Simulation summary

formula & space group & case & method & remark & result & experimental value \\
\hline
pyrite-type SnO2 & Pa-3 & - & r2SCAN meta-GGA & - & Cv (T = 50 K) 6.6 J/(mol K); Cv (T = 100 K) 20.7 J/(mol K); Cv (T = 200 K) 42.6 J/(mol K); Cv (T = 298 K) 55.5 J/(mol K); Cv (T = 600 K) 68.7 J/(mol K); Cv (T = 1000 K) 72.6 J/(mol K) & SnO2 (cassiterite, P42/mnm): heat capacity 52.59 J/(mol K) (298 K) \\
V$_9$In$_2$Bi & P$\bar{3}$c1, No. 165 & double counting: fixed, bands: pbesol, kelvin: 600 & PBEsol+DMFT at 600 K with a fixed double counting & - & relative DMFT spectral weight of the magnetic ions at the poorer gap edge (taken as 0 for no gap or a gap set by a wide band) 0.00 %; electronic heat capacity coefficient by DMFT 82 mJ/(mol K²) & - \\
Mo$_2$Fe & I4/mcm, No. 140 & - & r2SCAN meta-GGA & - & distance to the convex hull 265 meV/atom; E$_{coh}$ 5.04 eV per atom; N(E$_F$) 1.08 per eV per atom; bare linear specific-heat coefficient γ$_b$ 7.65 mJ/(mol K²); mass per unit volume 9.72 g/cm³ & - \\
EuCu$_2$Ga$_3$ & P6/mmm, No. 191 & - & r2SCAN meta-GGA & - & distance to the convex hull 20 meV/atom; E$_{coh}$ 3.47 eV per atom; N(E$_F$) 0.39 per eV per atom; bare linear specific-heat coefficient γ$_b$ 5.46 mJ/(mol K²); mass per unit volume 7.99 g/cm³ & - \\
Co$_5$RhAl$_6$ & Cmmm, No. 65 & - & r2SCAN meta-GGA & - & distance to the convex hull 13 meV/atom; E$_{coh}$ 4.85 eV per atom; N(E$_F$) 0.19 per eV per atom; bare linear specific-heat coefficient γ$_b$ 5.3 mJ/(mol K²); mass per unit volume 6.59 g/cm³ & - \\
amorphous SiBLaO$_x$ (Si:B:La = 68:17:15) & - & - & r2SCAN+rVV10 & a learned potential made the glass & vibrational contribution to the entropy at 300 K 1.90 k_B per atom; zero-point energy 101 meV/atom & - \\
yttrium chloride (YCl$_3$) & C2/m, No. 12 & - & r2SCAN+rVV10 & - & Cv (T = 50 K) 35.6 J/(mol K); Cv (T = 100 K) 64.0 J/(mol K); Cv (T = 200 K) 87.2 J/(mol K); Cv (T = 298 K) 93.6 J/(mol K); Cv (T = 600 K) 98.0 J/(mol K); Cv (T = 1000 K) 99.2 J/(mol K) & heat capacity 92 J/(mol K) (298 K) \\
YSc$_2$MgGa$_4$ & R$\bar{3}$m, No. 166 & - & r2SCAN meta-GGA & - & distance to the convex hull 138 meV/atom; E$_{coh}$ 3.66 eV per atom; N(E$_F$) 0.50 per eV per atom; bare linear specific-heat coefficient γ$_b$ 9.44 mJ/(mol K²); mass per unit volume 5.07 g/cm³ & - \\